DFT results

When BaZr2As2O in P4/mmm is calculated with r²SCAN, the unscreened intraband plasma energy is 3.29 eV, the lowest principal unscreened plasma frequency is 2.50 eV, the lowest plasmon energy is 10.68 eV, the fraction of incident sunlight absorbed by an opaque specimen is 65 %, the daylight transmittance of a 10 nm film is 51 % and the width of the hyperbolic region is 0.00 eV.

We ran HSE on the AlGaF6 (11-20) surface in No. 148 (2 F termination above F, from the bulk band edges) and found that its CBM depth below vacuum is 4.8 eV.